Computed values

Zr2CoSb2 (space group F-43m)
functional: r²SCAN
density: 7.51 g/cm³
decomposition energy (negative if stable): 119 meV atom⁻¹
atomization energy per atom: 4.91 eV atom⁻¹
DOS at EF: 0.51 per eV per atom

CaLa2Ru (space group C2/m)
functional: r²SCAN
density: 5.39 g/cm³

In3Al3As2Sb4 (space group P3m1)
functional: r²SCAN
density: 4.899 g/cm³
average nearest-neighbor distance: 2.644 Å
lattice parameter a: 4.389 Å
c-axis lattice parameter: 21.58 Å
average of the 4 shortest interatomic distances from the As site: 2.625 Å

amorphous Mo70B30 alloy
functional: r²SCAN
remark: a learned potential made the glass
density: 9.00 g/cm³

Ni2ZrO4 (space group P2/c)
functional: r2SCAN+U
density: 6.05 g/cm³
decomposition energy (negative if stable): 39 meV atom⁻¹

Sr4CaO5 (space group P63/mmc)
functional: r²SCAN
density: 4.73 g/cm³
decomposition energy (negative if stable): 59 meV atom⁻¹
atomization energy per atom: 5.30 eV atom⁻¹

AgInAlSe4 (space group I-4)
functional: r2SCAN+rVV10
remark: elastically unstable
density: 5.14 g/cm³

Ca4LaO5 (space group No. 87)
functional: r²SCAN
density: 4.33 g/cm³
atomization energy per atom: 5.75 eV atom⁻¹
DOS at EF: 0.20 per eV per atom

Ge2MoS7 (space group No. 3)
functional: r2SCAN+rVV10
density: 3.38 g/cm³
decomposition energy (negative if stable): 39 meV atom⁻¹
atomization energy per atom: 4.06 eV atom⁻¹

Gd2N (space group No. 166)
functional: GGA-PBEsol
density: 8.641 g/cm³
average nearest-neighbor distance: 2.410 Å
lattice parameter a: 3.482 Å
c-axis lattice parameter: 18.04 Å
average of the 3 shortest interatomic distances from the Gd site: 2.410 Å

ZrTiAl (space group No. 194), spin polarisation off
functional: r²SCAN
density: 4.92 g/cm³
atomization energy per atom: 4.97 eV atom⁻¹
DOS at EF: 0.90 per eV per atom

SrTi3Au5 (space group No. 51)
functional: r²SCAN
density: 11.37 g/cm³
decomposition energy (negative if stable): 57 meV atom⁻¹
atomization energy per atom: 4.19 eV atom⁻¹
DOS at EF: 0.63 per eV per atom